Computed values

Q: What does r²SCAN give for Cu4GaGe (Imma)?
A: The resistivity times mean free path along worst axis is 19.7 ×10⁻¹⁶ Ω m².

Task: estimate the r²SCAN result for VPd14Pt (P4/mmm).
Answer: magnetic moment 0.12 μB/atom

Task: estimate the r²SCAN result for Ga2(HPO3)3 (P63/m).
Answer: mean on site force constant (Ga) 295 N/m, mean on site force constant (H) 162 N/m, mean on site force constant (P) 992 N/m and mean on site force constant (O) 369 N/m

Q: What does optB88-vdW give for a (10-10)-oriented film of La2PdAl6 (about 10 Å thick (on the ordered crystal's own axes), with In for the outermost Al)?
A: The work function is 3.05 eV.

Task: estimate the r²SCAN result for BaSr3Ti4O12 (I4mm).
Answer: density 5.34 g/cm³

Q: What does r²SCAN+rVV10 give for SrAuSb (F-43m)?
A: The formation energy is -0.85 eV/atom.

Task: estimate the r²SCAN result for Ag2Ga3Al (C2/m).
Answer: field gradient Vzz (Al) 1.45 ×10²¹ V/m², field gradient's asymmetry (Al) 0.70, quadrupole coupling size (Al) 5.13 MHz and highest NQR line (Al) 1.42 MHz

Q: What does r²SCAN give for Ba3Ru(CN)3 (P63/m)?
A: The states at the Fermi level per eV per atom of its element (Ba 5d) is 0.30, the states at the Fermi level per eV per atom of its element (Ru 4d) is 0.022, the states at the Fermi level per eV per atom of its element (C 2p) is 0.14 and the states at the Fermi level per eV per atom of its element (N 2p) is 0.15.